Computed values

Within r2SCAN, MgBe2 [P6/mmm] is found to have a transport spin polarisation Pt (negative for minority spin) of 0.00 %, a minimum plasma energy ħω_p over all directions of 6.68 eV, a max. eigenvalue of the ωp tensor of 8.09 eV, a ρ0λ of 9.6 10⁻¹⁶ Ω m², a ρλ along the best axis of 8.2 10⁻¹⁶ Ω m² and a worst-axis ρλ product of 10.5 10⁻¹⁶ Ω m².
L12 TiRh₃ was studied in r2SCAN, where its transport spin polarisation Pt (negative for minority spin) equals 0.00 %, its minimum plasma energy ħω_p over all directions equals 6.09 eV, its max. eigenvalue of the ωp tensor equals 6.09 eV, its ρ0λ equals 7.1 10⁻¹⁶ Ω m², its ρλ along the best axis equals 7.1 10⁻¹⁶ Ω m² and its worst-axis ρλ product equals 7.1 10⁻¹⁶ Ω m².
tetragonal Ba2 Nb5 O9 [P4/mmm, No. 123] was studied in r2SCAN, where its transport spin polarisation Pt (negative for minority spin) equals 0.00 %, its minimum plasma energy ħω_p over all directions equals 1.18 eV, its max. eigenvalue of the ωp tensor equals 3.65 eV, its ρ0λ equals 30.5 10⁻¹⁶ Ω m², its ρλ along the best axis equals 21.6 10⁻¹⁶ Ω m² and its worst-axis ρλ product equals 178.5 10⁻¹⁶ Ω m².
Within r2SCAN, tetragonal Al8 Cu4 Y1 [I4/mmm, No. 139] is found to have a transport spin polarisation Pt (negative for minority spin) of 0.00 %, a minimum plasma energy ħω_p over all directions of 4.38 eV, a max. eigenvalue of the ωp tensor of 4.47 eV, a ρ0λ of 17.7 10⁻¹⁶ Ω m², a ρλ along the best axis of 17.0 10⁻¹⁶ Ω m² and a worst-axis ρλ product of 18.1 10⁻¹⁶ Ω m².